Calculations on orthorhombic Ag<sub>2</sub>BaGaMg in Imm2 with r2SCAN yield a color coordinate L* of 82, a colour parameter a* of 3, a CIELAB b* of 3 and a chroma C* of 4.
With r2SCAN+rVV10, we obtain for a Pnma MoGe<sub>2</sub>(101)/Fm-3m LaMg<sub>3</sub>(100) junction an interfacial work of separation of 2.52 J/m², a shortest distance across the interface of 2.52 angstrom and a contact potential difference Φ(MoGe<sub>2</sub>) − Φ(LaMg<sub>3</sub>) of 1.62 eV.
Calculations on LiCrP2S6 in C2/c with r2SCAN+rVV10 yield a formation energy per atom of -0.73 eV per atom.
With r2SCAN, we obtain for InZr2TiN5 in Cmcm a formation energy per atom of -1.28 eV per atom.
Calculations on Fe3V(PO4)4 in Pm with r2SCAN+U shifted to the HSE06 gap yield an index of refraction for b-polarized light (589 nm) of 1.91, a 589 nm refractive index along an indicatrix axis inclined at 14° to a of 1.94 and a refractive index at 14° from [001] at a wavelength of 589 nm of 1.95.
With SCAN+rVV10, we obtain for the (0001) hexagonal CsMo<sub>3</sub>S<sub>3</sub> surface in P6<sub>3</sub>/m (slab thickness = 8.8 Å) a surface ionization energy of 4.16 eV.
With r2SCAN, we obtain for orthorhombic La<sub>2</sub>N<sub>3</sub>Rh in Immm an a-axis resistivity at 300 K of 120 micro-ohm cm, a ρ (I ∥ b) at 300 K of 6.4 micro-ohm cm and a resistivity ρ<sub>c</sub> at T = 300 K of 180 micro-ohm cm.
Calculations on Li on Sr's site in SrTiO3 in R-3c with HSE06 (remark: By its imaginary polar vibration the perfect crystal would distort at 0 K, and these numbers are for the undistorted form) yield a charge-state transition level (-1/+1) referenced to the VBM of 0.66 eV and a charge-state transition level (-1/+1) under the CBM of 2.74 eV.
Calculations on orthorhombic OV in Pmmn with r2SCAN+U (remark: without LO-TO splitting) yield a highest Γ-point phonon frequency of 472 cm^-1.
With r2SCAN, we obtain for tetragonal AsIrO<sub>4</sub> in I4<sub>1</sub>md a mass density of 8.93 g/cc.
Calculations on a substitutional fluorine impurity at the chlorine site (F<sub>Cl</sub>) in cubic Cl<sub>6</sub>Cs<sub>2</sub>Ge in Fm-3m (in the growth limit that most favours this defect) with r2SCAN+rVV10 with HSE06 band edges yield a charge-state 0 formation energy (E<sub>F</sub> at the VB maximum) of 0.14 eV.
With Boltzmann equation in r2SCAN+rVV10, we obtain for zinc-blende MgSe in F-43m a lattice thermal conductivity anisotropy ratio κ<sub>max</sub>/κ<sub>min</sub> at 300 K (BTE, r2SCAN) of 1.00, a 300 K lattice thermal conductivity (LTC) in the lowest-κ direction from r2SCAN Boltzmann transport calculations of 25.40 W m-1 K-1, a mean phonon Γ/ω (r2SCAN+vdW, 300 K) of 0.7 % and a directionally averaged lattice thermal conductivity κ<sub>L</sub> at 300 K from the r2SCAN phonon BTE of 25.40 W m-1 K-1.
Calculations on CoHf6N4 in Cmcm with r2SCAN+rVV10 yield a second-highest principal plasma energy divided by the highest of 0.95, an α<sub>sol</sub> (flat surface) of 42 %, a light transmittance τ<sub>v</sub> of a layer of thickness 10 nm under daylight illumination of 29 %, a −ε<sub>1</sub>/ε<sub>2</sub> at 633 nm of 0.20, a reflectivity at 633 nm of 56 % and a 633 nm reflectivity contrast between light polarizations of 12 points.
With r2SCAN, we obtain for triclinic La<sub>2</sub>O<sub>7</sub>Si<sub>2</sub> in P1 a shear elastic modulus of 55.0 GPa, a modulus of elasticity in tension of 144 GPa, a transverse contraction ratio of 0.31, a mass density of 5.03 g/cc, a bulk modulus (K) of 126 GPa and a universal anisotropy index (5G_V/G<sub>R</sub> + K<sub>V</sub>/K<sub>R</sub> − 6) of 0.43. Experimentally, La2O7Si2 (type G (pseudo-orthorhombic, P21/n), P21/c) has a density of 4.71 g/cm³ (powder, X-ray density).
Calculations on monoclinic CoS<sub>5</sub>U<sub>2</sub> in C2/c (for T = 300 K) with r2SCAN yield a median mean free path (MFP) of heat-conducting phonons of 11 nm, a median v<sub>g</sub> of heat-carrying phonons of 1.8 km/s and a median τ<sub>ph</sub> (heat carriers) of 5.9 ps.
Calculations on the 237Np Mössbauer spectrum of Ba2CeNpS6 in P21/c with r2SCAN+rVV10 yield a Np isomer shift δ (vs. NpAl<sub>2</sub>) of -6 mm/s.